Computed values

HSE06 + spin-orbit coupling run on FeGa3 (P42/mnm), free holes finished: S (900 K, doping 1e+18 cm⁻³) = 324 μV K⁻¹, S (900 K, doping 1e+19 cm⁻³) = 525 μV K⁻¹, S (900 K, doping 1e+20 cm⁻³) = 343 μV K⁻¹, S (900 K, doping 1e+21 cm⁻³) = 158 μV K⁻¹
r²SCAN + spin-orbit coupling run on Sr2GeN2 (Cmce), electrons (remark: The undoped crystal's own electrons and holes change the coefficient by 10 μV/K or more up to 10²⁰ per cm³ at 300 K, up to 10²⁰ at 600 K and up to 10²⁰ at 900 K, and the second set's often at heavier doping and lower temperature too. Those values hang on the overlap, and on giving electrons and holes the same relaxation time. r2SCAN can close a real gap. HSE06 gives these bands a gap of 0.01 eV) finished: S (900 K, doping 1e+18 cm⁻³) = -20 μV K⁻¹, S (900 K, doping 1e+19 cm⁻³) = -23 μV K⁻¹, S (900 K, doping 1e+20 cm⁻³) = -44 μV K⁻¹, S (900 K, doping 1e+21 cm⁻³) = -60 μV K⁻¹
r²SCAN + spin-orbit coupling run on K2CuTaSe4 (Fddd), electrons finished: S (900 K, doping 1e+18 cm⁻³) = -758 μV K⁻¹, S (900 K, doping 1e+19 cm⁻³) = -560 μV K⁻¹, S (900 K, doping 1e+20 cm⁻³) = -362 μV K⁻¹, S (900 K, doping 1e+21 cm⁻³) = -163 μV K⁻¹
HSE06 + spin-orbit coupling run on ordered BaSe0.75S0.25 (R-3m), conduction electrons finished: S (900 K, doping 1e+18 cm⁻³) = -635 μV K⁻¹, S (900 K, doping 1e+19 cm⁻³) = -437 μV K⁻¹, S (900 K, doping 1e+20 cm⁻³) = -243 μV K⁻¹, S (900 K, doping 1e+21 cm⁻³) = -82 μV K⁻¹
HSE06 + spin-orbit coupling run on CdC2O2N2H6I2 (P-1), conduction electrons finished: S (900 K, doping 1e+18 cm⁻³) = -724 μV K⁻¹, S (900 K, doping 1e+19 cm⁻³) = -526 μV K⁻¹, S (900 K, doping 1e+20 cm⁻³) = -328 μV K⁻¹, S (900 K, doping 1e+21 cm⁻³) = -135 μV K⁻¹
HSE06 + spin-orbit coupling run on KNaTe (Pnma), free holes finished: S (900 K, doping 1e+18 cm⁻³) = 711 μV K⁻¹, S (900 K, doping 1e+19 cm⁻³) = 513 μV K⁻¹, S (900 K, doping 1e+20 cm⁻³) = 317 μV K⁻¹, S (900 K, doping 1e+21 cm⁻³) = 135 μV K⁻¹
r²SCAN + spin-orbit coupling run on AgPS3 (C2/m), electrons finished: S (900 K, doping 1e+18 cm⁻³) = -700 μV K⁻¹, S (900 K, doping 1e+19 cm⁻³) = -503 μV K⁻¹, S (900 K, doping 1e+20 cm⁻³) = -307 μV K⁻¹, S (900 K, doping 1e+21 cm⁻³) = -134 μV K⁻¹
HSE06 + spin-orbit coupling run on Sr2BiGaO6 (I4/m), conduction electrons finished: S (900 K, doping 1e+18 cm⁻³) = -485 μV K⁻¹, S (900 K, doping 1e+19 cm⁻³) = -290 μV K⁻¹, S (900 K, doping 1e+20 cm⁻³) = -120 μV K⁻¹
r²SCAN + spin-orbit coupling run on TlBF4 (Pnma), conduction electrons finished: S (900 K, doping 1e+18 cm⁻³) = -703 μV K⁻¹, S (900 K, doping 1e+19 cm⁻³) = -505 μV K⁻¹, S (900 K, doping 1e+20 cm⁻³) = -309 μV K⁻¹, S (900 K, doping 1e+21 cm⁻³) = -129 μV K⁻¹
r²SCAN + spin-orbit coupling run on Ba3Si4P6 (P21/m), holes (remark: The undoped crystal's own electrons and holes change the coefficient by 10 μV/K or more up to 10¹⁹ per cm³ at 900 K, and the second set's often at heavier doping and lower temperature too. Those values hang on the gap, and on giving electrons and holes the same relaxation time. r2SCAN usually makes a gap too narrow. HSE06 gives these bands a gap of 1.08 eV) finished: S (900 K, doping 1e+19 cm⁻³) = 396 μV K⁻¹, S (900 K, doping 1e+20 cm⁻³) = 242 μV K⁻¹, S (900 K, doping 1e+21 cm⁻³) = 101 μV K⁻¹
r²SCAN + spin-orbit coupling run on Pb2PdCl6 (P21/c), electrons (remark: The undoped crystal's own electrons and holes change the coefficient by 10 μV/K or more up to 10¹⁸ per cm³ at 900 K, and the second set's often at heavier doping and lower temperature too. Those values hang on the gap, and on giving electrons and holes the same relaxation time. r2SCAN usually makes a gap too narrow. HSE06 gives these bands a gap of 2.83 eV; The electrons are so heavy that they may hop rather than move in bands, which the calculation assumes) finished: S (900 K, doping 1e+18 cm⁻³) = -748 μV K⁻¹, S (900 K, doping 1e+19 cm⁻³) = -579 μV K⁻¹, S (900 K, doping 1e+20 cm⁻³) = -380 μV K⁻¹, S (900 K, doping 1e+21 cm⁻³) = -174 μV K⁻¹
r²SCAN + spin-orbit coupling run on Li3TbBi2 (P-3m1), conduction electrons (remark: The undoped crystal's own electrons and holes change the coefficient by 10 μV/K or more up to 10²¹ per cm³ at 300 K, up to 10²¹ at 600 K and up to 10²¹ at 900 K, and the second set's often at heavier doping and lower temperature too. Those values hang on the overlap, and on giving electrons and holes the same relaxation time. r2SCAN can close a real gap. In the DFT code and without spin-orbit coupling, HSE06 gives these bands a gap of 0.02 eV) finished: S (900 K, doping 1e+18 cm⁻³) = -25 μV K⁻¹, S (900 K, doping 1e+19 cm⁻³) = -27 μV K⁻¹, S (900 K, doping 1e+20 cm⁻³) = -40 μV K⁻¹, S (900 K, doping 1e+21 cm⁻³) = -84 μV K⁻¹
HSE06 + spin-orbit coupling run on Cs2KYF6 (Fm-3m), electrons finished: S (900 K, doping 1e+18 cm⁻³) = -541 μV K⁻¹, S (900 K, doping 1e+19 cm⁻³) = -345 μV K⁻¹, S (900 K, doping 1e+20 cm⁻³) = -161 μV K⁻¹
r²SCAN + spin-orbit coupling run on SrAu2F12 (P-4m2), free holes finished: S (900 K, doping 1e+18 cm⁻³) = 811 μV K⁻¹, S (900 K, doping 1e+19 cm⁻³) = 612 μV K⁻¹, S (900 K, doping 1e+20 cm⁻³) = 414 μV K⁻¹, S (900 K, doping 1e+21 cm⁻³) = 215 μV K⁻¹
r²SCAN + spin-orbit coupling run on CsClO4 (Pnma), free holes (remark: The holes are so heavy that they may hop rather than move in bands, which the calculation assumes) finished: S (900 K, doping 1e+18 cm⁻³) = 933 μV K⁻¹, S (900 K, doping 1e+19 cm⁻³) = 735 μV K⁻¹, S (900 K, doping 1e+20 cm⁻³) = 536 μV K⁻¹, S (900 K, doping 1e+21 cm⁻³) = 337 μV K⁻¹
HSE06 + spin-orbit coupling run on YMgScS4 (Imma), free holes finished: S (900 K, doping 1e+18 cm⁻³) = 745 μV K⁻¹, S (900 K, doping 1e+19 cm⁻³) = 547 μV K⁻¹, S (900 K, doping 1e+20 cm⁻³) = 351 μV K⁻¹, S (900 K, doping 1e+21 cm⁻³) = 170 μV K⁻¹